Calculated properties

PdS2 on MoTe2 was studied in HSE06 with r2SCAN's spin-orbit shift, where its calculated lower sheet's gap equals 1.367 eV and its calculated upper sheet's gap equals 2.214 eV.
a MoTeSe/MoTeS van der Waals heterostructure was studied in HSE06 with r2SCAN's spin-orbit shift, where its calculated lower sheet's gap equals 1.49 eV and its calculated upper sheet's gap equals 1.59 eV.